C9H10BrNO4S (space group P-1) by r²SCAN+rVV10 -> stiffness coefficient c45 -2.2 GPa, stiffness coefficient c46 4.0 GPa, stiffness coefficient c56 -1.2 GPa